Computed values

SrCaY4S8 (space group R3m), absolute temperature 600 K by r²SCAN+rVV10 => median heat-carrier MFP 28 nm, median group velocity of heat-carrying phonons 2.4 km/s, κ-weighted median phonon relaxation time 9.9 ps
Zn2GeSiN4 (space group P21), absolute temperature 600 K by r²SCAN => median heat-carrier MFP 210 nm, median group velocity of heat-carrying phonons 4.1 km/s, κ-weighted median phonon relaxation time 40 ps
TlHgAsS3 (space group Cmce), at 300 K by r²SCAN+rVV10 => median heat-carrier MFP 11 nm, median group velocity of heat-carrying phonons 1.1 km/s, κ-weighted median phonon relaxation time 8.9 ps
Nd2MoO4(SeO3)2 (space group P-1), absolute temperature 300 K by r²SCAN => median heat-carrier MFP 28 nm, median group velocity of heat-carrying phonons 2.4 km/s, κ-weighted median phonon relaxation time 11 ps
Y3MoO6 (space group R-3), absolute temperature 300 K by r²SCAN+U => median heat-carrier MFP 110 nm, median group velocity of heat-carrying phonons 3.2 km/s, κ-weighted median phonon relaxation time 30 ps
double perovskite Ca2FeOsO6, absolute temperature 300 K by r²SCAN+U => median heat-carrier MFP 34 nm, median group velocity of heat-carrying phonons 3.3 km/s, κ-weighted median phonon relaxation time 8.1 ps
LiPN2 (space group I-42d), absolute temperature 600 K by r²SCAN => median heat-carrier MFP 24 nm, median group velocity of heat-carrying phonons 5.7 km/s, κ-weighted median phonon relaxation time 3.7 ps
Co3V2O8 (space group Cmc21), absolute temperature 600 K by r²SCAN+U => median heat-carrier MFP 21 nm, median group velocity of heat-carrying phonons 3.3 km/s, κ-weighted median phonon relaxation time 5.5 ps
TiSn2O6 (space group P42/mnm), at 600 K by r²SCAN => median heat-carrier MFP 26 nm, median group velocity of heat-carrying phonons 3.7 km/s, κ-weighted median phonon relaxation time 5.8 ps
Ag2ScAlO4 (space group P-3m1), at 300 K by r²SCAN => median heat-carrier MFP 32 nm, median group velocity of heat-carrying phonons 4.4 km/s, κ-weighted median phonon relaxation time 8.5 ps
PtS2 (space group R-3m), absolute temperature 600 K by r²SCAN+rVV10 => median heat-carrier MFP 160 nm, median group velocity of heat-carrying phonons 3.2 km/s, κ-weighted median phonon relaxation time 34 ps
BaScS2F (space group P4/mmm), absolute temperature 300 K by r²SCAN => median heat-carrier MFP 5.8 nm, median group velocity of heat-carrying phonons 3.1 km/s, κ-weighted median phonon relaxation time 1.8 ps
Cd2SnSiAs4 (space group I-4), at 600 K by r²SCAN+rVV10 => median heat-carrier MFP 93 nm, median group velocity of heat-carrying phonons 2.1 km/s, κ-weighted median phonon relaxation time 33 ps
K2YF5 (space group Pnma), absolute temperature 300 K by r²SCAN => median heat-carrier MFP 9.5 nm, median group velocity of heat-carrying phonons 2.2 km/s, κ-weighted median phonon relaxation time 3.6 ps
Gd2GeB2O8 (space group Pbcn), at 600 K by r²SCAN => median heat-carrier MFP 23 nm, median group velocity of heat-carrying phonons 2.7 km/s, κ-weighted median phonon relaxation time 8.0 ps
BaAgAuGeSe4 (space group C2), absolute temperature 300 K by r²SCAN+rVV10 => median heat-carrier MFP 10 nm, median group velocity of heat-carrying phonons 1.3 km/s, κ-weighted median phonon relaxation time 7.6 ps